Task: estimate the r²SCAN result for La4Pd2Ag5 (space group P2/m).
Answer: field gradient Vzz (Pd) 12.7 ×10²¹ V/m², field gradient's asymmetry (Pd) 0.72, quadrupole coupling size (Pd) 203 MHz and highest NQR line (Pd) 56.4 MHz

Task: estimate the r²SCAN result for InZnTi6 (space group P4/mmm).
Answer: field gradient Vzz (Zn) -0.63 ×10²¹ V/m², field gradient's asymmetry (Zn) 0.00, quadrupole coupling size (Zn) 1.87 MHz, highest NQR line (Zn) 0.561 MHz, field gradient Vzz (In) -0.42 ×10²¹ V/m² and field gradient's asymmetry (In) 0.00

Q: What does r2SCAN+rVV10 give for PaSr2Tl3S6 (space group C2/m)?
A: The field gradient Vzz (Sr) is 2.89 ×10²¹ V/m², the field gradient's asymmetry (Sr) is 0.39, the quadrupole coupling size (Sr) is 21.3 MHz, the highest NQR line (Sr) is 3.51 MHz, the field gradient Vzz (Pa) is 5.39 ×10²¹ V/m² and the field gradient's asymmetry (Pa) is 0.35.

Task: estimate the r²SCAN result for Ba5Ge2As (space group I4/mcm).
Answer: field gradient Vzz (Ge) 11.7 ×10²¹ V/m², field gradient's asymmetry (Ge) 0.20, quadrupole coupling size (Ge) 55.5 MHz, highest NQR line (Ge) 9.23 MHz, field gradient Vzz (As) 4.33 ×10²¹ V/m² and field gradient's asymmetry (As) 0.00

Task: estimate the r2SCAN+U result for Cr4CuO12 (space group C2).
Answer: field gradient Vzz (Cu) -13.2 ×10²¹ V/m², field gradient's asymmetry (Cu) 0.04, quadrupole coupling size (Cu) 70.4 MHz and highest NQR line (Cu) 35.2 MHz

Q: What does r2SCAN+rVV10 give for C8H12N2O6 (space group P21/c)?
A: The field gradient Vzz (N) is -9.31 ×10²¹ V/m², the field gradient's asymmetry (N) is 0.35, the quadrupole coupling size (N) is 4.60 MHz and the highest NQR line (N) is 3.86 MHz.

Task: estimate the r²SCAN result for ScRuH3 (space group Cmc21).
Answer: field gradient Vzz (Sc) 1.78 ×10²¹ V/m², field gradient's asymmetry (Sc) 0.64, quadrupole coupling size (Sc) 9.47 MHz, highest NQR line (Sc) 1.94 MHz, field gradient Vzz (Ru) 12.0 ×10²¹ V/m² and field gradient's asymmetry (Ru) 0.40

Q: What does r²SCAN give for K5CdF8 (space group I-4)?
A: The field gradient Vzz (Cd) is 4.84 ×10²¹ V/m² and the field gradient's asymmetry (Cd) is 0.00.

Task: estimate the r²SCAN result for TaNb2AlB8 (space group P6/mmm).
Answer: field gradient Vzz (Ta) 10.4 ×10²¹ V/m², field gradient's asymmetry (Ta) 0.00, quadrupole coupling size (Ta) 799 MHz, highest NQR line (Ta) 171 MHz, field gradient Vzz (Nb) 3.98 ×10²¹ V/m² and field gradient's asymmetry (Nb) 0.00

Task: estimate the r2SCAN+rVV10 result for Pb6Se5S (space group C2/m).
Answer: field gradient Vzz (S) 0.22 ×10²¹ V/m², field gradient's asymmetry (S) 0.50, quadrupole coupling size (S) 0.373 MHz and highest NQR line (S) 0.194 MHz

Task: estimate the r2SCAN+rVV10 result for Sc2BaP2 (space group I4/mmm).
Answer: field gradient Vzz (Ba) -4.71 ×10²¹ V/m², field gradient's asymmetry (Ba) 0.00, quadrupole coupling size (Ba) 26.9 MHz, highest NQR line (Ba) 13.4 MHz, field gradient Vzz (Sc) 1.86 ×10²¹ V/m² and field gradient's asymmetry (Sc) 0.00

Task: estimate the r2SCAN+U result for MoTa2K3O9 (space group C2/m).
Answer: field gradient Vzz (Ta) 18.5 ×10²¹ V/m², field gradient's asymmetry (Ta) 0.03, quadrupole coupling size (Ta) 1420 MHz, highest NQR line (Ta) 304 MHz, field gradient Vzz (Mo) 0.51 ×10²¹ V/m² and field gradient's asymmetry (Mo) 0.63

Q: What does r2SCAN+U+rVV10 give for CsCoScCl6 (space group C2)?
A: The field gradient Vzz (Cs) is -7.83 ×10²¹ V/m², the field gradient's asymmetry (Cs) is 0.00, the quadrupole coupling size (Cs) is 0.649 MHz, the highest NQR line (Cs) is 0.139 MHz, the field gradient Vzz (Co) is 8.20 ×10²¹ V/m² and the field gradient's asymmetry (Co) is 0.19.

Task: estimate the r²SCAN result for ZnRh6P4 (space group P-6m2).
Answer: field gradient Vzz (Zn) 0.69 ×10²¹ V/m², field gradient's asymmetry (Zn) 0.00, quadrupole coupling size (Zn) 2.02 MHz and highest NQR line (Zn) 0.607 MHz

Q: What does r²SCAN give for Au4Ni2La3 (space group C2/m)?
A: The field gradient Vzz (Ni) is 5.39 ×10²¹ V/m², the field gradient's asymmetry (Ni) is 0.51, the quadrupole coupling size (Ni) is 21.1 MHz and the highest NQR line (Ni) is 11.0 MHz.

Q: What does r²SCAN give for CoFeMg2Ge2 (space group Ibam)?
A: The field gradient Vzz (Mg) is -1.03 ×10²¹ V/m², the field gradient's asymmetry (Mg) is 0.30, the quadrupole coupling size (Mg) is 4.96 MHz, the highest NQR line (Mg) is 1.46 MHz, the field gradient Vzz (Fe) is -1.60 ×10²¹ V/m² and the field gradient's asymmetry (Fe) is 0.57.